Simulation summary

monoclinic F$_7$Rb$_3$Ta [Cm]
functional: DFT (r2SCAN)
heat of formation: -3.18 eV/atom

cubic NRuSc$_3$ [Pm$\bar{3}$m]
functional: DFT (r2SCAN)
heat of formation: -0.97 eV/atom

monoclinic CuSb$_2$Se$_6$ [C2/m]
functional: r²SCAN+rVV10
heat of formation: -0.06 eV/atom

orthorhombic CoPrSb$_3$ [Pbcm]
functional: DFT (r2SCAN)
heat of formation: -0.59 eV/atom

trigonal CoCu$_2$In$_3$ [P$\bar{3}$m1]
functional: RPA@PBEsol
remark: doubtful: it includes the strain energy of another functional's geometry
heat of formation: 0.06 eV/atom

hexagonal Ni$_2$Te [P6$_3$/mmc]
functional: hybrid DFT (HSE06)
heat of formation: -0.03 eV/atom

monoclinic AgBa$_6$S$_5$ [C2/m]
functional: r²SCAN+rVV10
heat of formation: -2.00 eV/atom

tetragonal O$_{11}$Pb$_9$Ti [P4]
functional: r²SCAN+rVV10
heat of formation: -1.52 eV/atom